Simulation summary

Te2 Th1 (space group Pnma); r²SCAN+rVV10; theoretical band gap: 0.3 eV
MnAs (10-10) on cubic C (100); r²SCAN+rVV10 with HSE06 band edges (remark: this method failed a lab check: a barrier's change between two metals on one substrate); electron barrier: 4.34 eV; hole barrier: 0.962 eV
Cd3 S2 Se1 (space group Fdd2), fluorine replacing sulfur (F_{S}), 8a (0, 0, 0.63), allowed μ_i giving the lowest defect ΔH_f; r²SCAN+rVV10 with HSE06 band edges (remark: further charges may be stable); formation energy with Fermi level at valence band top (charge +1): -0.44 eV; formation energy with Fermi level at valence band top (charge -1): 3.20 eV
Ni1 Ti4 Zn5 (space group P4/mmm); r²SCAN; interband ε2 (0.5 eV): 57; interband ε2 (0.75 eV): 40; interband ε2 (1 eV): 27; interband ε2 (1.25 eV): 21; interband ε2 (1.5 eV): 21; interband ε2 (2 eV): 16
Al1 Ga1 P2 (space group P2/m); PBEsol; volume: 21 Å³ per atom
Al2 In1 P2 Sb1 (space group I-4m2), 8 GPa; SCAN; theoretical smallest direct gap: 1.313 eV
Y16AlSi11 (space group P-4); r²SCAN; bulk modulus: 71 GPa
Ag1 F6 Ga1 Zn1 (space group P-31c); r²SCAN; energy of formation: -2.4 eV per atom
N1 O1 Sb1 (space group Cc); HSE06; lowest optical phonon at the zone centre (negative if imaginary): 123.7 cm⁻¹
YPt3 (111)/Bi2Te2Se (0001) interface; r²SCAN+rVV10; shortest distance across: 2.62 Å
Au2 Se1 (space group P-3m1); r²SCAN; bulk modulus: 107 GPa
Na2 Np1 Pb3 Se6 (space group C2/m), Np-237 Mossbauer data; r²SCAN+rVV10; isomer shift against NpAl2 (Np): 0.00 mm/s
Nb1 Sn1 V2 (space group P4/mmm); r²SCAN; states at the Fermi level: 0.76 per eV per atom
Co3 Ru2 (space group C2/m), (100) face, t_film = 7.2 Å; HSE06; theoretical band gap: 0.0 eV
C1 Cd1 N2 (space group R-3m), indium replacing cadmium (In_{Cd}); r²SCAN with HSE06 band edges; transition level above valence band (+1/-1): 2.64 eV; transition level below conduction band (+1/-1): 0.99 eV
γ-InSe (space group R3m); vdW-DF2; lowest optical phonon at the zone centre (negative if imaginary): 36.50 cm⁻¹
Bi2 Ni1 Ru1 Zr2 (space group I-42d); r²SCAN (remark: signs depend on the cell's orientation); second-harmonic coefficient (d14): 165 pm/V
CoPd2S2 (space group Ibam); HSE06; sizes of the largest moments within atomic spheres (Co): 1.79 μB
K1 Li1 Pa2 Se5 (space group I4/mcm); r²SCAN+rVV10 shifted to the HSE06 gap; theoretical onset above band gap: 0.00 eV; onset of direct absorption at 10 per μm: 0.81 eV; direct absorption at 589 nm: 5.4 per μm; efficiency of an ideal solar cell 0.5 μm thick by direct absorption: 24.8 %
Al1 Ga1 Mg1 Se2 Te2 (space group C2); PBEsol (remark: doubtful); mean electron mass: 0.27 electron masses
SnGeS4 (space group Pc); PBEsol; mean electronic relative permittivity: 6.309; long-wavelength refractive index (mean over directions): 2.512
Pd14 Sn1 Te1 (space group P4/mmm); r²SCAN; reflectance (450 nm): 59 %; reflectance (550 nm): 61 %; reflectance (633 nm): 64 %; reflectance (650 nm): 64 %
Pa-3 MgTe2(110) on F-43m GaAs(110); r²SCAN+rVV10; work of separation: 0.718 J/m²; shortest distance across: 2.68 Å; interface dipole: -0.122 eV
In1 Ni2 Sn1 (space group P63/mmc); r²SCAN; lattice constant a: 4.255 Å; lattice constant c: 8.135 Å; density: 9.139 g/cm³; mean distance to the nearest neighbour: 2.603 Å
Al2SbAs (space group P-4m2); r²SCAN+rVV10; volume: 26 Å³ per atom
CdHg3Se4 (space group I-42m), In substituting for Cd, 1 in 4; r²SCAN; substitution energy: 0.3 eV
RbLi2VO4 (space group I-42m); HSE06+BSE; binding energy of the lowest direct exciton: 2.515 eV; energy of the lowest bright exciton: 3.477 eV; refractive index at 589 nm with excitons: 1.844
chalcopyrite InAlAs2; r²SCAN + SOC; undoped conductivity over relaxation time (a, 900 K): 0.0017 ×10¹⁸ per Ω m s; undoped conductivity over relaxation time (c, 900 K): 0.0017 ×10¹⁸ per Ω m s
C1 Hg1 N2 (space group R-3m); HSE06; density: 7.072 g/cm³; mean distance to the nearest neighbour: 1.527 Å; lattice constant a: 3.677 Å; lattice constant c: 14.47 Å; mean distance from Hg to its 6 nearest neighbours: 2.432 Å
Co1 Mn2 Na2 S6 (space group C2/m); r²SCAN; electrons per atom (filled shells, Co 3d): 7.6; band centre from the Fermi level (filled shells, Co 3d): -2.23 eV; electrons per atom (filled shells, Mn 3d): 5.2; band centre from the Fermi level (filled shells, Mn 3d): -3.89 eV; electrons per atom (filled shells, S 3p): 4.8; band centre from the Fermi level (filled shells, S 3p): -3.65 eV
bixbyite In2O3, lanthanum replacing indium (La_{In}), 24d: 0.28, 0, 0.25; r²SCAN with HSE06 band edges; transition level above valence band (+1/0): 0.51 eV; transition level below conduction band (+1/0): 2.09 eV
CuCdBeGaTe4 (space group I-4), (102) surface; r²SCAN; surface energy: 0.4 J/m²